Pt5AgSi in P4/mmm by r²SCAN → dω/dP of the highest-frequency phonon 3.4 cm-1/GPa, mode gamma of the highest-energy phonon 1.96, minimum mode Grüneisen parameter γ_min (ω ≥ 50 cm-1) 1.96, B0 218 GPa
WIr2 in Cmcm, orthorhombic by r²SCAN → W 5d projected DOS at the Fermi level (states/eV per W atom) 0.43, Ir 5d projected DOS at the Fermi level (states/eV per Ir atom) 0.58
Sb2Te (0001)/Bi2Te2Se (0001) junction by r²SCAN+rVV10 (remark: this method failed a lab check: work of separation) → work of separation per unit area 0.374 J m⁻²
La2NiRhGe4 in Amm2, orthorhombic by r²SCAN → unscreened intraband plasma energy 4.24 eV, lowest principal unscreened plasma frequency 2.72 eV, lowest plasmon energy 14.92 eV, solar-weighted absorptance of an optically thick sample 46 %, daylight transmission at 10 nm thickness 32 %, width of the photon-energy range with hyperbolic dispersion 0.00 eV
Sr3Al2P4 in C2/c, monoclinic, P-site O, site 8f at 0.16 0.08 0.58 by r²SCAN with HSE06 band edges → (0/+1) thermodynamic transition level above the valence band edge 1.74 eV, (0/+1) thermodynamic transition level below the conduction band edge 0.23 eV, (-1/0) thermodynamic transition level above the valence band edge 1.74 eV, (-1/0) thermodynamic transition level below the conduction band edge 0.23 eV
Y5Cu4Ag in P4/mmm by r²SCAN → Y 4d projected DOS at the Fermi level (states/eV per Y atom) 0.72, Cu 3d projected DOS at the Fermi level (states/eV per Cu atom) 0.093, Ag 4d projected DOS at the Fermi level (states/eV per Ag atom) 0.050
V4CN3 in Pmm2, orthorhombic by mBEEF → atomic volume 9 Å³/atom
SiBiTe3 in R-3 by MS1 → CBM effective mass 0.15 m_0